Computed values

MnFeNi4Ga2 in P4/mmm by DFT-PBEsol → total magnetic moment 7.28 μB per formula unit
CaAl2S4 in Fddd by DFT-r2SCAN → net moment per formula unit 0.00 μB
Tl3Y3WO12 in R3 by DFT-r2SCAN → net magnetic moment 0.00 μB per formula unit
Mn6BP in C2 by DFT-PBE → total spin moment per formula unit 0.00 μB
Ag2GeTeS2 in Imm2 by r²SCAN+rVV10 → net moment 0.00 μB/formula unit
Cs2VPbI6 in Fm-3m by revPBE (remark: another spin order may be lower) → net magnetic moment 3.0 μB per formula unit
Cu2CoSnS4 in Fmm2 by PBE+U → total spin moment 0.00 μB/formula unit
MnTaP2 in P-3m1 by DFT (LDA) (remark: another spin order may be lower) → net magnetic moment 1.76 μB/formula unit
SrBeSiO4 in I-4 by DFT-r2SCAN → magnetic moment per formula unit 0.00 μB
Li3Cu4CrO8 in C2/m by r²SCAN+U → magnetic moment 0.00 μB per formula unit
LiBeH3 in C2 by DFT-r2SCAN → magnetic moment per formula unit 0.00 μB
FeCoPd in P3m1 by DFT-PBE (remark: another spin order may be lower) → net magnetic moment 4.70 μB/formula unit